DFT results

r²SCAN's bands fitted to HSE06's (with spin-orbit coupling) run on tetragonal MgHg3S4 (space group I-42m, tetragonal), temperature: 900, bands: hse06, carriers: electrons, doping: 19 finished: HSE06+SOC band gap of the bands used = 1.38 eV